First-principles data

PtSiSb (space group P2_1/c, No. 14), 121Sb Mössbauer spectrum / DFT-r2SCAN / Sb Mössbauer isomer shift with respect to InSb -0.14 mm/s / nuclear quadrupole coupling constant of antimony 4.94 mm/s / principal component of the electric field gradient at the antimony site -11.3 ×10²¹ V/m² / electric field gradient asymmetry η at the antimony nucleus 0.93
CsNa2PSe4 (space group I-42m, No. 121) / r2SCAN+rVV10 / ΔE_hull 27 meV/atom / E_coh per atom 3.12 eV atom⁻¹ / crystal density 3.60 g/cm^3
InF (space group P4/nmm), electrons / r2SCAN + SOC (remark: The undoped crystal's own electrons and holes change the coefficient by 10 μV/K or more up to 10²⁰ per cm³ at 300 K, up to 10²¹ at 600 K and up to 10²¹ at 900 K, and the second set's often at heavier doping and lower temperature too. Those values hang on the overlap, and on giving electrons and holes the same relaxation time. r2SCAN can close a real gap. HSE06 gives these bands no gap) / peak relaxation-time-normalized power factor at 300 K 1.0 ×10¹⁰ W/(m K² s) / peak relaxation-time-normalized power factor at 600 K 4.2 ×10¹⁰ W/(m K² s) / peak relaxation-time-normalized power factor at 900 K 10 ×10¹⁰ W/(m K² s)
TaV2Au2 (space group I4/mmm, No. 139) / DFT-r2SCAN / unscreened free-electron (Drude) plasma energy 3.49 eV / first (lowest) plasmon energy 12.84 eV / total solar absorptance of an opaque surface 42 % / visible light transmission (VLT) through a 10 nm film 16 % / avg. Im ε_inter for λ from 800 to 2500 nm 36